Compound  Symmetry  Functional  Elastic constant C46 [GPa]
CsVO2(SeO3)  P21  r2SCAN  -3.4